First-principles data

When the Rh-Pt-Ga compound Rh₄PtGa₅ in P4/mmm is calculated with DFT-r2SCAN, the modulus of rigidity (G) is 45.5 GPa, the elastic modulus is 127 GPa, the Poisson ratio is 0.40, the mass density is 11.5 g/cc, the inverse volume compressibility is 204 GPa and the A^U is 2.0.

We ran DFT-r2SCAN on the 119Sn Mössbauer spectrum of La-Ir-Sn compound La₂Ir₃Sn₅ in Cmc2₁ and found that its mean isomer shift δ with respect to CaSnO₃ or SnO₂ is 1.82 mm/s.

We ran r2SCAN+rVV10 with HSE06 band edges on the point defect Al_Ge in Ge1 La1 Se4 Tl1 in Pbca and found that its transition level ε(+/0) measured from the VBM is 0.02 eV, its transition level ε(+/0) measured down from the CBM is 1.97 eV, its transition level ε(0/-) measured from the VBM is 0.21 eV and its transition level ε(0/-) measured down from the CBM is 1.78 eV.

We ran DFT-r2SCAN on C1 Sb3 Ti5 in P6₃/mcm (remark: metallic, and in good metals electrons carry most of the heat) and found that its bulk-to-shear modulus ratio is 1.83, its longitudinal wave speed c_L is 5.46 km s⁻¹, its transverse acoustic velocity is 3.07 km s⁻¹, its average sound velocity is 3.42 km s⁻¹, its Debye temperature is 397 K and its minimum lattice thermal conductivity κ_min is 0.98 W/mK.

When the Sc-Mg-Pt-Au compound Sc₃Mg₃PtAu₂ in P-62m is calculated with DFT-r2SCAN, the heat of formation is -0.74 eV/atom.

We ran rev-vdW-DF2 on Hf3RhMn2Al3 in P-62m and found that its magnetization M is 0.32 Bohr magnetons per atom.

When FeH₂P₂O₇ (iron(II) dihydrogen pyrophosphate) in C2/c (at 600 K) is calculated with r2SCAN+U, the 100 × F_cubic/F_harmonic at classical thermal displacements is 19.

We ran r2SCAN with spin–orbit coupling on the Fe-Pt-Cu compound FePtCu in P2₁/m and found that its anisotropy constant K is 3.37 MJ/m³, its MAE is 0.83 meV per magnetic atom, its magnetic anisotropy field H_K is 8.4 T, its magnetic hardness parameter is 2.04, its theoretical (BH)_max is 203 kJ/m³ and its spin magnetization μ₀M is 1.01 T.

We ran DFT-r2SCAN on RbNa2Si17 in Fd-3m and found that its Rb 4p PDOS per atom integrated over occupied states is 6.0, its band center ε_4p − E_F of occupied Rb states is -13.01 eV, its Si 3p PDOS per atom integrated over occupied states is 2.9 and its band center ε_3p − E_F of occupied Si states is -4.52 eV.

We ran r2SCAN+rVV10 on Ba4 O1 S1 Se2 in Imma and found that its a-axis hole effective mass is 0.59 m₀, its b-axis hole effective mass is 1.4 m₀ and its m_h* along c is 3.6 m₀.

When the La-Au-Ga-Al compound LaAu₄GaAl₈ in I4/mmm is calculated with DFT-r2SCAN, the imaginary part of the interband dielectric function at 0.5 eV is 86, the imaginary part of the interband dielectric function at 0.75 eV is 50, the imaginary part of the interband dielectric function at 1 eV is 25, the imaginary part of the interband dielectric function at 1.25 eV is 14, the imaginary part of the interband dielectric function at 1.5 eV is 9.0 and the imaginary part of the interband dielectric function at 2 eV is 11.

When FeRh₂S₄ (iron rhodium sulfide) in P-1 (+2% uniaxial strain along [001]) is calculated with DFT-r2SCAN, the cell volume per atom is 16.8 Å³ per atom.